Computed values

Task: estimate the HSE result for BaGe2O5 (Cmce).
Answer: calculated band gap 3.91 eV

Task: estimate the HSE result for K3Bi2NpTe6 (C2/m).
Answer: calculated band gap 2.27 eV

Task: estimate the HSE result for PbSeS (P2/m).
Answer: calculated band gap 0.94 eV

Task: estimate the HSE result for ordered Sr0.5Ca0.5Ti2O5 (P1).
Answer: calculated band gap 4.65 eV

Task: estimate the r²SCAN result for Cu2CdSnSTe3 (Cm) (at 1 GPa).
Answer: calculated band gap 0.20 eV

Task: estimate the HSE result for CaCuPtSi2 (I-4m2).
Answer: calculated band gap 0.00 eV

Q: What does HSE give for Hf2SnC (R3m)?
A: The calculated band gap is 0.00 eV.

Q: What does HSE give for (H3O)UVO6 (P2_1/c)?
A: The calculated band gap is 3.92 eV.

Task: estimate the GGA-PBEsol result for ordered In0.625Al0.125Ga0.25P0.125As0.875 (Pm) (-1.5% biaxial strain in the (100) plane).
Answer: calculated band gap 0.00 eV

Task: estimate the HSE result for MnGa2AlS6 (C2/c).
Answer: calculated band gap 0.90 eV

Task: estimate the HSE result for C15H19BBr2Fe (P-1).
Answer: calculated band gap 3.55 eV

Task: estimate the PBEsol0 result for InN (F-43m).
Answer: calculated band gap 1.03 eV
Measurements on InN (F-43m) find a band gap of 0.61 eV (zincblende, direct).

Q: What does HSE give for TaCoSe5 (Cmcm)?
A: The calculated band gap is 0.00 eV.

Q: What does HSE give for Ni2ZnGe (P4/mmm)?
A: The calculated band gap is 0.00 eV.

Q: What does r²SCAN give for ordered Sc2Mg0.5Zn0.5 (P4/mmm)?
A: The calculated band gap is 0.00 eV.

Q: What does HSE give for AgBS4O14 (P2_1/c)?
A: The calculated band gap is 5.93 eV.